Within r2SCAN+rVV10, the (110) surface of F5Mn (Pnma, orthorhombic) (outermost layer 2 F, subsurface 3 F) (remark: The electron affinity lies outside the usual range, so it may be wrong) is found to have a position of filled surface states above the valence band edge of 0.18 eV and an isotropic part of the surface stress tensor (positive for tension) of 0.2 N/m.
LuO6Y3 (C2, monoclinic) (600 K) was studied in r2SCAN, where its lattice thermal conductivity along the a axis within a single 100 nm grain equals 3.3 W m⁻¹ K⁻¹, its κ_L along b in a single 100 nm grain equals 3.1 W m⁻¹ K⁻¹ and its κ_L along c in a single 100 nm grain equals 3.1 W m⁻¹ K⁻¹.
Within rVV10, NbPt2S3Se3 (Cm) is found to have an incompressibility of 44 GPa.
Within r2SCAN+U+rVV10, AgCl5CoK (C2/c, monoclinic) is found to have a potassium 3p occupation number per atom of 6.0, a K 3p-band center vs. VBM (occupied states) of -11.85 eV, a silver 4d occupation number per atom of 9.5, an Ag 4d-band center vs. VBM (occupied states) of -3.24 eV, a cobalt 3d occupation number per atom of 7.2 and a Co 3d-band center vs. VBM (occupied states) of -3.11 eV.
Within r2SCAN+U, FeMgO3 (Pnma, orthorhombic) is found to have a ρ × λ (worst axis) of 43.2 ×10⁻¹⁶ Ω m² and a transport spin polarisation of 100 %.
Within HSE06, interstitial O in SnGe3O8 (Immm) is found to have an E_ZPL (electron capture, initial charge +1) of 2.49 eV, a lattice reorganization energy λ (e⁻ capture, initial q = +1) of 1.26 eV, an average phonon energy for electron capture in charge state +1 of 82 meV, a lower-bound Huang-Rhys factor for capture of an electron by the defect with charge +1 of 15.4, a classical nonradiative multiphonon (NMP) barrier for electron capture in charge state +1 of 0.30 eV and a peak photon energy emitted if electron capture by the +1 charge state is radiative of 1.23 eV.
Cl6Fr2HoK (Fm-3m, cubic) was studied in r2SCAN+rVV10, where its cell volume per atom equals 34.0 Å^3/atom.
Li5CuO3 (Cccm) was studied in r2SCAN, where its cell volume per atom equals 8.8 Å^3/atom.
Au2MnPd5 (Pbam, orthorhombic) was studied in r2SCAN, where its unsigned on-site spin magnetic moment (Mn, w/ SOC) equals 4.25 μ_B.
Cu5Sc4Ti (P4/mmm, tetragonal) was studied in r2SCAN, where its local magnetic moment on Ti equals 0.72 μ_B.
Pt2RhS4 (Imma, orthorhombic) was studied in r2SCAN, where its platinum 5d occupation number per atom equals 8.5, its mean energy of the filled platinum 5d states measured from the Fermi level equals -3.83 eV, its rhodium 4d occupation number per atom equals 7.9, its mean energy of the filled rhodium 4d states measured from the Fermi level equals -3.01 eV, its sulfur 3p occupation number per atom equals 4.4 and its mean energy of the filled sulfur 3p states measured from the Fermi level equals -4.76 eV.
Within r2SCAN, CaFNSr (R3m, rhombohedral) is found to have a density of states effective mass for electrons of 0.40 m_e, a conduction band effective density of states N_c at 300 K of 6.4e+18 per cm³, an energy difference between the first and second conduction bands of 2.08 eV, a hole effective mass of 5.8 m_e, a hole DOS effective mass of 32 m_e and an effective density of states at the valence band edge at 300 K of 4.6e+21 per cm³.
Within r2SCAN+rVV10, W3Se4S2 (P-6m2) is found to have an energy above the hull (EAH) of 21 meV per atom, an E_coh of 5.38 eV per atom, a ρ of 8.44 g/cc and a formation energy per atom including spin-orbit coupling of -0.670 eV per atom.
CaMg2Se3 (Immm, orthorhombic) was studied in r2SCAN, where its hole effective mass along the b axis equals 0.52 m_e, its hole mass along the a-axis equals 0.98 m_e and its hole eff. mass (c direction) equals 1.0 m_e.
I on N's site in Mg8B5N10I (Imma) (site 16j at 0.14 0.12 0.1, in the growth that favours it most) was studied in r2SCAN with HSE06 band edges (remark: further charges may be stable), where its defect formation enthalpy with the Fermi energy at midgap equals 3.08 eV.
Within r2SCAN, AgZnF4 (Pc) is found to have a ρ of 5.50 g/cc, an energy relative to competing phases of 17 meV per atom and an E_coh of 3.25 eV per atom.
Immm RbO(011) on Fm-3m Mg2Ge(110) was studied in r2SCAN+rVV10 with HSE06 band edges, where its valence band lineup (RbO measured from Mg2Ge) equals -0.24 eV and its conduction band lineup (RbO measured from Mg2Ge) equals 2.84 eV.
AgBi (P63/mmc, hexagonal) was studied in r2SCAN+rVV10, where its unscreened intraband plasma energy equals 7.57 eV, its unscreened plasma energy (minimum over polarisation directions) equals 7.47 eV, its energy of the lowest-lying plasmon equals 10.85 eV, its plasmonic FOM (−Re ε/Im ε) at 633 nm equals 1.4, its total solar absorptance of an opaque surface equals 22 % and its daylight transmittance of a 10 nm film equals 31 %.
Within r2SCAN, TaO2 (Pbca) is found to have a V_zz at the Ta nucleus of -12.2 ×10²¹ V/m², a tantalum electric field gradient (EFG) asymmetry parameter of 0.56, a magnitude of the Ta quadrupole coupling constant of 931 MHz and a maximum tantalum nuclear quadrupole resonance (NQR) frequency of 193 MHz.
BiSnSe (P3m1) was studied in r2SCAN+rVV10, where its cell volume per atom equals 30.1 Å^3/atom.
α-CTa2 (P-3m1, trigonal) (600 K) was studied in r2SCAN, where its frequency at 50% cumulative lattice thermal conductivity equals 128 cm^-1 and its frequency at 90% cumulative lattice thermal conductivity equals 173 cm^-1.
Within r2SCAN, Al2Ir2Mg (P4/mbm, tetragonal) is found to have a reflectivity (450 nm) of 52 %, a reflectivity (550 nm) of 57 %, a reflectivity (633 nm) of 58 % and a reflectivity (650 nm) of 58 %.
Within r2SCAN with HSE06 band edges, Fe deposited on BAs(001) (remark: this method failed a lab check: a barrier's change between two contacts on one III–V crystal; this method failed a lab check: a barrier's change between two nitrides or other such compounds on Si or Ge) is found to have a barrier height Φ_Bn of 1.13 eV and a barrier height Φ_Bp of 0.63 eV.
Within r2SCAN with HSE06 band edges, a Cu interstitial in beta-O3W (Pbcn, orthorhombic) (remark: further charges may be stable) is found to have a number of unpaired spins in charge state +3 of 0.00, a number of unpaired spins in charge state +2 of 1 and a number of unpaired spins in charge state +1 of 0.00.
The neutral Ga self-interstitial in AgBa2Ga4Ge3 (P-4m2, tetragonal) (periodic cell with 30 atoms) was studied in r2SCAN, where its maximum host-atom displacement equals 2.434 angstrom.
AlInScY (P4mm, tetragonal) was studied in r2SCAN, where its V_zz at the Y nucleus equals -1.09 ×10²¹ V/m², its yttrium electric field gradient (EFG) asymmetry parameter equals 0.00, its V_zz at the Sc nucleus equals 0.39 ×10²¹ V/m², its scandium electric field gradient (EFG) asymmetry parameter equals 0.00, its magnitude of the Sc quadrupole coupling constant equals 2.05 MHz and its maximum scandium nuclear quadrupole resonance (NQR) frequency equals 0.440 MHz.
Sc2Mg3Cu2 (Cmmm) was studied in r2SCAN, where its scandium 3d occupation number per atom equals 2.0, its mean energy of the filled scandium 3d states measured from the Fermi level equals -1.74 eV, its copper 3d occupation number per atom equals 9.7 and its mean energy of the filled copper 3d states measured from the Fermi level equals -3.58 eV.
C6H8MnN2O4S (Cmcm, orthorhombic) was studied in r2SCAN+rVV10, where its density of states effective mass for electrons equals 8.3 m_e, its conduction band effective density of states N_c at 300 K equals 6e+20 per cm³, its energy separation to the next conduction band of the same spin equals 0.00 eV, its hole effective mass equals 6.4 m_e, its hole DOS effective mass equals 5.2 m_e and its effective density of states at the valence band edge at 300 K equals 2.9e+20 per cm³.
Within r2SCAN with HSE06 band edges, a vacant Y site in O4Rb2TbY (P-3m1, trigonal) is found to have a free-to-bound emission linewidth at 300 K (electron capture in charge state -2) of 0.54 eV.
chalcopyrite GeSb2Zn (I-42d, tetragonal) was studied in r2SCAN+rVV10, where its LTC in the direction of easiest heat flow at 300 K from the phonon Boltzmann equation at the r2SCAN level equals 16.93 W m⁻¹ K⁻¹.
MgPdSn (Pnma, orthorhombic) was studied in r2SCAN, where its nearest-neighbour bond length d(Pd–Sn) equals 2.65 angstrom and its nearest-neighbour bond length d(Mg–Pd) equals 2.77 angstrom.
HLi4N (I41/a, tetragonal) (300 K) was studied in r2SCAN, where its 50% quantile of the κ_L-weighted phonon frequency distribution for a 100 nm grain size equals 125 cm^-1 and its 90% quantile of the κ_L-weighted phonon frequency distribution for a 100 nm grain size equals 314 cm^-1.